First-principles data

Compound; Space group; Functional; Remark; Result
BeAl7Ta16O48; Amm2; r2SCAN meta-GGA; -; "volume of the unit cell 1538 Å³; number of atoms in the cell 144; volume per atom 10.68 Å³"
Ga3Ni3Sn4; Im-3m, cubic; r2SCAN meta-GGA; -; "volume of the unit cell (Z = 4) 725.6 Å³; volume per atom 18.14 Å³"
LaSn4Sr; P2/m, monoclinic; MACE-MPA-0 (machine-learned potential); -; "volume of the unit cell (6 atoms) 189.1 Å³; volume per atom 31.52 Å³"
FeIr3; Pm-3m; DFT (PBE); not the ground state; "volume of the unit cell (4 atoms) 55.87 Å³; volume per atom 13.97 Å³"